Computed values

When Fr3Al2As3 (P2_1/m, #11) is calculated with r²SCAN+rVV10, the energy above hull is 0.0 meV/atom, the density is 6.00 g/cm³ and the formation energy with spin-orbit coupling is -0.706 eV/atom.